| formula | space group | theory | remark | result |
|---|---|---|---|---|
| Ti2S | P63/mmc | optB88-vdW | - | cell volume (Z = 2) 97.05 Å³; volume per atom 16.17 Å³ |
| MgZnO2 | P4/mmm | LDA | - | cell volume (4 atoms) 36.67 Å³ |
| InGaPAs | Pmm2 | GGA-PBE | - | cell volume 100.0 Å³; number of formula units Z 1 |
| anatase hafnia | I41/amd | optB88-vdW | - | cell volume 166.8 Å³; number of formula units Z 4 |
| LaY2Ge2Te | Pmmn | r²SCAN | - | cell volume (12 atoms) 320.9 Å³; volume per atom 26.74 Å³ |
| ZrCo6Ge6 | P6/mmm | GGA-PBEsol | - | cell volume (Z = 1) 166.6 Å³; volume per atom 12.82 Å³ |
| MnAl3 | P63/mmc | r²SCAN | - | cell volume (Z = 6) 369.1 Å³ |
| Sn2Mo2S5Se3 | Cm | rVV10 | - | cell volume 548.1 Å³; number of formula units Z 2 |
| Al4TeSeS2 | P3m1 | rVV10 | - | cell volume 203.5 Å³; number of formula units Z 1 |
| Ba2CaZnC4O12 | Pm | r²SCAN | - | cell volume 252.6 Å³; number of atoms in the cell 20 |
| As2Sb2S3Te3 | Cm | PET-OMat-S (machine-learned potential) | doubtful: it relaxed to a cell whose proportions differ from the given one's by over 8% | cell volume 610.1 Å³; number of formula units Z 2 |
| indium(III) sulfide (In2S3) | Cc | GGA-PBEsol | - | cell volume 506.6 Å³; number of atoms in the cell 20 |
| Nb8CN7 | C2/m | r²SCAN | - | cell volume 342.5 Å³; number of formula units Z 2 |
| Zr2N2S | Immm | SevenNet-l3i5 (machine-learned potential) | - | cell volume (10 atoms) 175.0 Å³; volume per atom 17.50 Å³ |
| HgIn | R-3m | GGA-PBE | - | cell volume (hexagonal axes) 164.5 Å³; number of formula units Z 3; volume per atom 27.41 Å³ |
| NaGaTe2 | Fdd2 | r²SCAN+rVV10 | - | cell volume 1002 Å³; number of formula units Z 8 |